Calculated properties

formula & symmetry & case & theory & calculated energy band gap [eV] & experimental value \\
\hline
Bi$_{3}$Ga$_{5}$O$_{12}$ & Ia$\bar{3}$d & - & hybrid DFT (HSE06) & 4.41 & - \\
La$_{2}$AgScTe$_{5}$ & Cmc2$_{1}$ & - & hybrid DFT (HSE06) & 0.67 & - \\
TlVCl$_{6}$ & R$\bar{3}$ & - & hybrid DFT (HSE06) & 1.63 & - \\
titanium mononitride (TiN) & P6$_{3}$/mmc & - & hybrid DFT (HSE06) & 0.00 & TiN (phase not stated): band gap 0 eV (metallic, no gap) \\
ZrPd5Au6 & Cmmm & - & DFT (r2SCAN) & 0.00 & - \\
C17H8Br2F4O2 & P-1 & - & hybrid DFT (HSE06) & 2.48 & - \\
K$_{3}$Mn$_{2}$O$_{8}$ & C2/m & - & hybrid DFT (HSE06) & 0.18 & - \\
ZnGa$_{2}$STe$_{2}$Se & P1 & +1.6% biaxial (100) strain at constant perpendicular cell length & hybrid DFT (HSE06) & 1.74 & - \\